{"compound": "Cu2TaNbO6", "space_group": "R32", "method": "SevenNet-0 (machine-learned potential)", "cell volume (hexagonal axes, 60 atoms) [Å³]": 683.9}
{"compound": "Mg3La3CoPd2", "space_group": "P-62m", "method": "GGA-PBEsol", "cell volume [Å³]": 201.9, "number of formula units Z": 1}
{"compound": "ordered Mg0.25Zn0.75Te", "space_group": "R3m", "method": "vdW-DF3-opt2", "cell volume (hexagonal axes, 24 atoms) [Å³]": 709.3}
{"compound": "Ti2GeO", "space_group": "R3m", "method": "r²SCAN", "cell volume (hexagonal axes, 12 atoms) [Å³]": 152.6, "volume per atom [Å³]": 12.72}
{"compound": "HT-Li3InBr6", "method": "optB86b-vdW", "cell volume (20 atoms) [Å³]": 502.6, "volume per atom [Å³]": 25.13}
{"compound": "PbHgS2", "space_group": "I-42d", "method": "GGA-PBEsol", "cell volume (16 atoms) [Å³]": 409.5}
{"compound": "KVN2", "space_group": "Fd-3m", "method": "r²SCAN", "cell volume (32 atoms) [Å³]": 555.0}
{"compound": "VHO", "space_group": "F-43m", "method": "r²SCAN", "cell volume [Å³]": 98.76, "number of atoms in the cell": 12}
{"compound": "CrVO4-type indium phosphate", "method": "r²SCAN", "cell volume [Å³]": 293.5, "number of atoms in the cell": 24, "volume per atom [Å³]": 12.23}
{"compound": "Ba3Al3C16", "space_group": "P6/mmm", "method": "r2SCAN+rVV10", "cell volume [Å³]": 337.9, "number of atoms in the cell": 22}
{"compound": "Ti3SnO8", "space_group": "P-43m", "method": "HSE12s+SOC", "cell volume [Å³]": 113.8, "number of atoms in the cell": 12}
{"compound": "ZrNH", "space_group": "F-43m", "method": "PET-MAD-S 1.6 (machine-learned potential)", "cell volume [Å³]": 126.4, "number of atoms in the cell": 12}
{"compound": "Hg3AsI3", "space_group": "Pm", "method": "GGA-PBEsol", "cell volume [Å³]": 255.3, "number of formula units Z": 1, "volume per atom [Å³]": 36.47}
{"compound": "GeSb2O6", "space_group": "R3", "method": "GGA-PBEsol", "cell volume (hexagonal axes) [Å³]": 364.0, "number of atoms in the cell": 27, "volume per atom [Å³]": 13.48}
{"compound": "MgNi2-type TaZn2", "method": "r²SCAN", "cell volume [Å³]": 349.0, "number of formula units Z": 8}
{"compound": "SrMgAg2Ga2", "space_group": "P-3m1", "method": "PET-OMat-S (machine-learned potential)", "cell volume (Z = 1) [Å³]": 134.9}
{"compound": "AgIn5S8", "space_group": "F-43m", "method": "r2SCAN+rVV10", "cell volume (Z = 4) [Å³]": 1272}
{"compound": "KInHf2O6", "space_group": "P4/mmm", "method": "GGA-PBEsol", "cell volume [Å³]": 133.5, "number of formula units Z": 1}
{"compound": "NaBa2O6I", "space_group": "Fm-3m", "method": "LDA", "cell volume (40 atoms) [Å³]": 564.3}
{"compound": "TiMo6Ga", "space_group": "Amm2", "method": "r²SCAN", "cell volume (Z = 2) [Å³]": 249.1}
{"compound": "A-site-ordered perovskite CeCu3Cr4O12", "method": "HSE", "cell volume (40 atoms) [Å³]": 384.8}
{"compound": "CsHfCl3", "space_group": "P63/mmc", "method": "MACE-MPA-0 (machine-learned potential)", "cell volume (Z = 2) [Å³]": 286.8}
{"compound": "WOs3", "space_group": "P6_3/mmc", "method": "r²SCAN", "cell volume [Å³]": 115.6, "number of atoms in the cell": 8}
{"compound": "tellurobismuthite (bismuth telluride)", "method": "rev-vdW-DF2", "cell volume (hexagonal axes) [Å³]": 519.9, "number of atoms in the cell": 15}
{"compound": "Sn3N4 (tin nitride)", "space_group": "Cmmm", "method": "r2SCAN+rVV10", "cell volume (Z = 2) [Å³]": 185.1}
{"compound": "MgBeSi2As4", "space_group": "I-4", "method": "BEEF-vdW", "cell volume (16 atoms) [Å³]": 349.6, "volume per atom [Å³]": 21.85}
{"compound": "Mg5S4Te", "space_group": "I-4m2", "method": "GGA-PBE", "cell volume [Å³]": 500.4, "number of formula units Z": 2}
{"compound": "PbGa2Sb2O7", "space_group": "R32", "method": "r²SCAN", "cell volume (hexagonal axes) [Å³]": 614.2, "number of atoms in the cell": 36, "volume per atom [Å³]": 17.06}
{"compound": "NaGaGeSe4", "space_group": "I-4", "method": "r²SCAN", "cell volume [Å³]": 391.6, "number of formula units Z": 2}
{"compound": "RbLaS2", "space_group": "R-3m", "method": "PET-OMAD-S (machine-learned potential)", "cell volume (hexagonal axes, 12 atoms) [Å³]": 356.7}
{"compound": "Cs2ZrO3 (cesium zirconate)", "space_group": "Cmcm", "method": "HSEsol", "cell volume (Z = 4) [Å³]": 502.1}
{"compound": "half-Heusler ZrCoAs", "method": "LDA", "cell volume (Z = 4) [Å³]": 187.6}